DFT results

Calculations on RbBrF2 in P63/mmc (+2% biaxial strain in the (0001) plane) with HSE06+BSE yield a lowest direct exciton binding energy of 3.763 eV and a lowest bright exciton energy of 3.208 eV. Calculations on magnesium vanadium oxide (MgVO2) in C2/m with HSE06+BSE yield a lowest direct exciton binding energy of 2.735 eV. With HSE06+BSE, we obtain for LiBTiO4 in I-4 a lowest direct exciton binding energy of 1.712 eV, a lowest bright exciton energy of 4.406 eV and an index of refraction n at a wavelength of 589 nm accounting for electron-hole attraction of 1.935. With HSE06+BSE, we obtain for barium lanthanum tin oxide (BaLa2SnO6) in R3 (remark: doubtful) a lowest direct exciton binding energy of 0.490 eV and an index of refraction n at a wavelength of 589 nm accounting for electron-hole attraction of 2.075. Calculations on strontium tin vanadium oxide (SrSnV2O8) in P-3m1 (-4.5% biaxial strain in the (11-20) plane) with HSE06+BSE yield a lowest direct exciton binding energy of 1.713 eV, a lowest bright exciton energy of 3.806 eV and an index of refraction n at a wavelength of 589 nm accounting for electron-hole attraction of 1.978. With HSE06+BSE, we obtain for NaZnAsO4 in I-4 a lowest direct exciton binding energy of 1.010 eV and an index of refraction n at a wavelength of 589 nm accounting for electron-hole attraction of 1.756. With HSE06+BSE, we obtain for lithium niobate-type MgTiO3 (-1% uniaxial strain along [0001]) a lowest direct exciton binding energy of 0.846 eV, a lowest bright exciton energy of 4.488 eV and an index of refraction n at a wavelength of 589 nm accounting for electron-hole attraction of 2.303. Measurements on unstrained MgTiO3 (geikielite (hexagonal), R-3) find a refractive index of 2.19 (mean index). With HSE06+BSE, we obtain for barium strontium tungsten oxide (Ba2SrWO6) in R-3 a lowest direct exciton binding energy of 1.217 eV, a lowest bright exciton energy of 3.748 eV and an index of refraction n at a wavelength of 589 nm accounting for electron-hole attraction of 2.137. Calculations on sodium aluminum fluoride (Na2AlF5) in C2/m with HSE06+BSE yield a lowest direct exciton binding energy of 1.935 eV, a lowest bright exciton energy of 7.211 eV and an index of refraction n at a wavelength of 589 nm accounting for electron-hole attraction of 1.377. With HSE06+BSE, we obtain for α-HfNCl a lowest direct exciton binding energy of 0.434 eV, a lowest bright exciton energy of 2.827 eV and an index of refraction n at a wavelength of 589 nm accounting for electron-hole attraction of 2.380. Calculations on KCN in R3m (at 10 GPa) with HSE06+BSE yield a lowest direct exciton binding energy of 2.222 eV, a lowest bright exciton energy of 5.179 eV and an index of refraction n at a wavelength of 589 nm accounting for electron-hole attraction of 1.766. Experimentally, KCN (cubic, Fm-3m) at ambient pressure has a refractive index of 1.41 (at 589 nm). With G0W0+BSE, we obtain for LiAs3O8 in C2/m (-3% biaxial strain in the (001) plane) a lowest direct exciton binding energy of 0.694 eV, a lowest bright exciton energy of 4.409 eV and an index of refraction n at a wavelength of 589 nm accounting for electron-hole attraction of 1.800. With HSE06+BSE, we obtain for GeS2 in I-42d (-1.5% uniaxial strain along [001]) a lowest direct exciton binding energy of 0.587 eV, a lowest bright exciton energy of 3.353 eV and an index of refraction n at a wavelength of 589 nm accounting for electron-hole attraction of 2.555. Measurements on unstrained GeS2 (amorphous) find a refractive index of 2.2 (at 589 nm). Calculations on SrPbS2O8 in P-3m1 with HSE06+BSE yield a lowest direct exciton binding energy of 1.211 eV, a lowest bright exciton energy of 4.440 eV and an index of refraction n at a wavelength of 589 nm accounting for electron-hole attraction of 1.822. With HSE06+BSE, we obtain for α-CaF2 a lowest direct exciton binding energy of 1.227 eV and an index of refraction n at a wavelength of 589 nm accounting for electron-hole attraction of 1.528. In the lab, it shows an exciton binding energy of 1 eV (single crystal, from exciton peak to conduction band bottom, spectra accuracy about 0.6 eV, X-ray emission/quantum yield spectra) and a refractive index of 1.43 (mean index).